Simulation summary

NiP2Se6 (C2)
functional: HSE06 with spin–orbit coupling
intrinsic Seebeck coefficient at 300 K: 429 uV/K
intrinsic Seebeck coefficient at 600 K: 152 uV/K
intrinsic Seebeck coefficient at 900 K: 46 uV/K

WMoSe4 (P-3m1)
functional: r2SCAN with spin–orbit coupling
remark: The undoped crystal's own electrons and holes change the coefficient by 10 μV/K or more up to 10¹⁸ per cm³ at 900 K, and the second set's often at heavier doping and lower temperature too. Those values hang on the gap, and on giving electrons and holes the same relaxation time. r2SCAN usually makes a gap too narrow. HSE06 gives these bands a gap of 1.31 eV
intrinsic Seebeck coefficient at 600 K: -77 uV/K

BaAgSb (P63/mmc)
functional: HSE06 with spin–orbit coupling
intrinsic Seebeck coefficient at 300 K: 206 uV/K
intrinsic Seebeck coefficient at 600 K: 80 uV/K
intrinsic Seebeck coefficient at 900 K: 54 uV/K

BaSrGaGeN (P21/m)
functional: r2SCAN with spin–orbit coupling
remark: The undoped crystal's own electrons and holes change the coefficient by 10 μV/K or more up to 10¹⁹ per cm³ at 300 K, up to 10²⁰ at 600 K and up to 10²⁰ at 900 K, and the second set's often at heavier doping and lower temperature too. Those values hang on the gap, and on giving electrons and holes the same relaxation time. r2SCAN usually makes a gap too narrow. HSE06 gives these bands a gap of 0.37 eV
intrinsic Seebeck coefficient along the direction of highest electrical conductivity at 300 K: 234 uV/K
intrinsic Seebeck coefficient along the direction of highest electrical conductivity at 600 K: 178 uV/K
intrinsic Seebeck coefficient along the direction of highest electrical conductivity at 900 K: 149 uV/K
thermoelectric power of the undoped crystal along its second-best conducting axis at 300 K: -228 uV/K
thermoelectric power of the undoped crystal along its second-best conducting axis at 600 K: -190 uV/K
thermoelectric power of the undoped crystal along its second-best conducting axis at 900 K: -180 uV/K

laitakarite (Bi4Se3)
functional: r2SCAN with spin–orbit coupling
remark: The undoped crystal's own electrons and holes change the coefficient by 10 μV/K or more up to 10²⁰ per cm³ at 300 K, up to 10²⁰ at 600 K and up to 10²¹ at 900 K, and the second set's often at heavier doping and lower temperature too. Those values, of which some even have their sign reversed, hang on the overlap, and on giving electrons and holes the same relaxation time. r2SCAN can close a real gap. HSE06 gives these bands no gap
Seebeck coefficient along a at zero doping and T = 300 K: -43 uV/K
Seebeck coefficient along a at zero doping and T = 600 K: -65 uV/K
Seebeck coefficient along a at zero doping and T = 900 K: -63 uV/K
intrinsic Seebeck coefficient along the c axis at 300 K: -79 uV/K
intrinsic Seebeck coefficient along the c axis at 600 K: -127 uV/K
intrinsic Seebeck coefficient along the c axis at 900 K: -132 uV/K

Zr2Be17 (R-3m)
functional: r2SCAN with spin–orbit coupling
remark: The undoped crystal's own electrons and holes change the coefficient by 10 μV/K or more up to 10²¹ per cm³ at 300 K, up to 10²¹ at 600 K and up to 10²¹ at 900 K, and the second set's often at heavier doping and lower temperature too. Those values hang on the overlap, and on giving electrons and holes the same relaxation time
Seebeck coefficient along a at zero doping and T = 300 K: 5 uV/K
Seebeck coefficient along a at zero doping and T = 600 K: 8 uV/K
Seebeck coefficient along a at zero doping and T = 900 K: 11 uV/K
intrinsic Seebeck coefficient along the c axis at 300 K: -3 uV/K
intrinsic Seebeck coefficient along the c axis at 600 K: -5 uV/K
intrinsic Seebeck coefficient along the c axis at 900 K: -5 uV/K

Pd2As (Cmc21)
functional: HSE06 with spin–orbit coupling
intrinsic Seebeck coefficient along the c axis at 300 K: -8 uV/K
intrinsic Seebeck coefficient along the c axis at 600 K: -8 uV/K
intrinsic Seebeck coefficient along the c axis at 900 K: -4 uV/K

Ga2SeS2 (Imm2)
functional: HSE06 with spin–orbit coupling
intrinsic Seebeck coefficient at 900 K: -463 uV/K

C11H9CuIN3O (P-1)
functional: r2SCAN with spin–orbit coupling
remark: The undoped crystal's own electrons and holes change the coefficient by 10 μV/K or more up to 10¹⁹ per cm³ at 900 K, and the second set's often at heavier doping and lower temperature too. Those values, of which some even have their sign reversed, hang on the gap, and on giving electrons and holes the same relaxation time. r2SCAN usually makes a gap too narrow. HSE06 gives these bands a gap of 2.62 eV; The holes are so heavy that they may hop rather than move in bands, which the calculation assumes
intrinsic Seebeck coefficient along the direction of highest electrical conductivity at 900 K: -796 uV/K
thermoelectric power of the undoped crystal along its second-best conducting axis at 900 K: -779 uV/K
intrinsic Seebeck coefficient along the least conductive principal axis at 900 K: -675 uV/K

BaCuScSe3 (Cmcm)
functional: r2SCAN with spin–orbit coupling
remark: The undoped crystal's own electrons and holes change the coefficient by 10 μV/K or more up to 10¹⁸ per cm³ at 900 K, and the second set's often at heavier doping and lower temperature too. Those values hang on the gap, and on giving electrons and holes the same relaxation time. r2SCAN usually makes a gap too narrow. HSE06 gives these bands a gap of 1.37 eV
Seebeck coefficient along a at zero doping and T = 600 K: -63 uV/K
Seebeck coefficient along a at zero doping and T = 900 K: -116 uV/K
intrinsic Seebeck coefficient along the b axis at 600 K: -175 uV/K
intrinsic Seebeck coefficient along the b axis at 900 K: -143 uV/K
intrinsic Seebeck coefficient along the c axis at 600 K: 240 uV/K
intrinsic Seebeck coefficient along the c axis at 900 K: 208 uV/K

Ba2SrGa2As4 (C2/m)
functional: HSE06 with spin–orbit coupling
intrinsic Seebeck coefficient along the least conductive principal axis at 300 K: 186 uV/K
intrinsic Seebeck coefficient along the least conductive principal axis at 600 K: 91 uV/K
intrinsic Seebeck coefficient along the least conductive principal axis at 900 K: 60 uV/K

SnIrS (P21/c)
functional: r2SCAN with spin–orbit coupling
remark: The undoped crystal's own electrons and holes change the coefficient by 10 μV/K or more up to 10¹⁹ per cm³ at 600 K and up to 10¹⁹ at 900 K, and the second set's often at heavier doping and lower temperature too. Those values hang on the gap, and on giving electrons and holes the same relaxation time. r2SCAN usually makes a gap too narrow. HSE06 gives these bands a gap of 0.70 eV
intrinsic Seebeck coefficient along the direction of highest electrical conductivity at 300 K: 490 uV/K
intrinsic Seebeck coefficient along the direction of highest electrical conductivity at 600 K: 262 uV/K
intrinsic Seebeck coefficient along the direction of highest electrical conductivity at 900 K: 191 uV/K
thermoelectric power of the undoped crystal along its second-best conducting axis at 300 K: -180 uV/K
thermoelectric power of the undoped crystal along its second-best conducting axis at 600 K: -99 uV/K
thermoelectric power of the undoped crystal along its second-best conducting axis at 900 K: -79 uV/K

Bi3In3S8 (R-3m)
functional: r2SCAN with spin–orbit coupling
remark: The undoped crystal's own electrons and holes change the coefficient by 10 μV/K or more up to 10²¹ per cm³ at 300 K, up to 10²¹ at 600 K and up to 10²¹ at 900 K, and the second set's often at heavier doping and lower temperature too. Those values, of which some even have their sign reversed, hang on the overlap, and on giving electrons and holes the same relaxation time. r2SCAN can close a real gap. HSE06 gives these bands no gap
intrinsic Seebeck coefficient at 300 K: -3 uV/K
intrinsic Seebeck coefficient at 600 K: -4 uV/K
intrinsic Seebeck coefficient at 900 K: -6 uV/K

Ag2Sc2ZrS6 (P-31m)
functional: r2SCAN with spin–orbit coupling
remark: The undoped crystal's own electrons and holes change the coefficient by 10 μV/K or more up to 10¹⁸ per cm³ at 900 K, and the second set's often at heavier doping and lower temperature too. Those values hang on the gap, and on giving electrons and holes the same relaxation time. r2SCAN usually makes a gap too narrow. HSE06 gives these bands a gap of 1.69 eV
intrinsic Seebeck coefficient at 600 K: 120 uV/K
intrinsic Seebeck coefficient at 900 K: 110 uV/K

AgAlP2Se6 (C2)
functional: r2SCAN with spin–orbit coupling
intrinsic Seebeck coefficient at 900 K: -458 uV/K

1T-TiSe2 (P-3m1)
functional: HSE06 with spin–orbit coupling
Seebeck coefficient along a at zero doping and T = 300 K: -11 uV/K
Seebeck coefficient along a at zero doping and T = 600 K: -13 uV/K
Seebeck coefficient along a at zero doping and T = 900 K: -14 uV/K
intrinsic Seebeck coefficient along the c axis at 300 K: -115 uV/K
intrinsic Seebeck coefficient along the c axis at 600 K: -109 uV/K
intrinsic Seebeck coefficient along the c axis at 900 K: -53 uV/K